{"formula": "RhSb₃S₈", "sg": "R-3m, rhombohedral", "case": "at a temperature of 300 K", "xc": "r²SCAN+rVV10", "median speed (heat carriers along the best direction) [km/s]": 2.2, "median lifetime (heat carriers along the best direction) [ps]": 12}
{"formula": "NiPtIrO₆", "sg": "P-31c, trigonal", "case": "at a temperature of 300 K", "xc": "r²SCAN+U", "median speed (heat carriers along the best direction) [km/s]": 2.0, "median lifetime (heat carriers along the best direction) [ps]": 18}
{"formula": "Ge2SbSe3", "sg": "P21/m", "case": "at 300 K", "xc": "r²SCAN+rVV10", "median speed (heat carriers along the worst direction) [km/s]": 1.1, "median lifetime (heat carriers along the worst direction) [ps]": 19}
{"formula": "InGeSe", "sg": "R-3m", "case": "at 600 K", "xc": "r²SCAN+rVV10", "median speed (heat carriers along the worst direction) [km/s]": 0.89, "median lifetime (heat carriers along the worst direction) [ps]": 47}
{"formula": "CaSn2O3", "sg": "Pnma", "case": "at 600 K", "xc": "r²SCAN+rVV10", "median speed (heat carriers along the best direction) [km/s]": 1.8, "median lifetime (heat carriers along the best direction) [ps]": 8.8}
{"formula": "alpha-boron oxide", "case": "at a temperature of 300 K", "xc": "r2SCAN", "median speed (heat carriers along the best direction) [km/s]": 2.8, "median lifetime (heat carriers along the best direction) [ps]": 4.5}
{"formula": "Rb₄CuSi₂O₇", "sg": "P-1, triclinic", "case": "at a temperature of 300 K", "xc": "r2SCAN", "median speed (heat carriers along the best direction) [km/s]": 2.0, "median lifetime (heat carriers along the best direction) [ps]": 1.2}
{"formula": "Sr₂YCu₂AlO₇", "sg": "Ima2, orthorhombic", "case": "at a temperature of 600 K", "xc": "r2SCAN", "median speed (heat carriers along the worst direction) [km/s]": 2.8, "median lifetime (heat carriers along the worst direction) [ps]": 5.5}
{"formula": "Mn₂PtSe₆", "sg": "C2/m, monoclinic", "case": "at a temperature of 300 K", "xc": "r²SCAN+rVV10", "median speed (heat carriers along the best direction) [km/s]": 1.9, "median lifetime (heat carriers along the best direction) [ps]": 30}
{"formula": "BaCaZnP₂", "sg": "Cmc2₁, orthorhombic", "case": "at a temperature of 300 K", "xc": "r²SCAN+rVV10", "median speed (heat carriers along the best direction) [km/s]": 1.5, "median lifetime (heat carriers along the best direction) [ps]": 8.4}
{"formula": "Ca2P2Se6", "sg": "R-3", "case": "at 600 K", "xc": "r²SCAN+rVV10", "median speed (heat carriers along the best direction) [km/s]": 1.5, "median lifetime (heat carriers along the best direction) [ps]": 5.0}
{"formula": "Na₂PdO₃", "sg": "C2/m, monoclinic", "case": "at a temperature of 300 K", "xc": "r2SCAN", "median speed (heat carriers along the best direction) [km/s]": 2.7, "median lifetime (heat carriers along the best direction) [ps]": 9.1}
{"formula": "germanium monosulfide", "sg": "P3m1, trigonal", "case": "at a temperature of 600 K", "xc": "r²SCAN+rVV10", "median speed (heat carriers along the best direction) [km/s]": 2.2, "median lifetime (heat carriers along the best direction) [ps]": 4.5}
{"formula": "Nb₂Se", "sg": "C2/m, monoclinic", "case": "at a temperature of 600 K", "xc": "r2SCAN", "median speed (heat carriers along the best direction) [km/s]": 1.9, "median lifetime (heat carriers along the best direction) [ps]": 4.7}
{"formula": "CsNaTiO₃", "sg": "Cmcm, orthorhombic", "case": "at a temperature of 300 K", "xc": "r2SCAN", "median speed (heat carriers along the worst direction) [km/s]": 1.8, "median lifetime (heat carriers along the worst direction) [ps]": 14}
{"formula": "FeNbTe₃", "sg": "P2₁/m, monoclinic", "case": "at a temperature of 300 K", "xc": "r²SCAN+rVV10", "median speed (heat carriers along the best direction) [km/s]": 1.4, "median lifetime (heat carriers along the best direction) [ps]": 16}
{"formula": "tetradymite-type Sb2Te2Se", "sg": "R-3m", "case": "at 300 K", "xc": "r²SCAN+rVV10", "median speed (heat carriers along the best direction) [km/s]": 1.3, "median lifetime (heat carriers along the best direction) [ps]": 11}
{"formula": "Ag₂Mg₃F₈", "sg": "C2/m, monoclinic", "case": "at a temperature of 300 K", "xc": "r2SCAN", "median speed (heat carriers along the worst direction) [km/s]": 1.4, "median lifetime (heat carriers along the worst direction) [ps]": 6.0}
{"formula": "SnGe2As3", "sg": "C2/m", "case": "at 600 K", "xc": "r²SCAN+rVV10", "median speed (heat carriers along the worst direction) [km/s]": 0.96, "median lifetime (heat carriers along the worst direction) [ps]": 32}
{"formula": "CaGe(SO4)3", "sg": "R3c", "case": "at 300 K", "xc": "r2SCAN", "median speed (heat carriers) [km/s]": 3.2}
{"formula": "bismuth disulfide", "sg": "C2/m, monoclinic", "case": "at a temperature of 300 K", "xc": "r²SCAN+rVV10", "median speed (heat carriers along the best direction) [km/s]": 1.5, "median lifetime (heat carriers along the best direction) [ps]": 9.8}
{"formula": "RbCrV₂O₇", "sg": "P2/c, monoclinic", "case": "at a temperature of 600 K", "xc": "r²SCAN+U", "median speed (heat carriers along the best direction) [km/s]": 2.0, "median lifetime (heat carriers along the best direction) [ps]": 1.9}
{"formula": "Er₃CrS₆", "sg": "Pnnm, orthorhombic", "case": "at a temperature of 600 K", "xc": "r2SCAN", "median speed (heat carriers along the worst direction) [km/s]": 1.6, "median lifetime (heat carriers along the worst direction) [ps]": 7.1}
{"formula": "NaMnAs", "sg": "P4/nmm, tetragonal", "case": "at a temperature of 600 K", "xc": "r2SCAN", "median speed (heat carriers along the best direction) [km/s]": 1.7, "median lifetime (heat carriers along the best direction) [ps]": 3.8}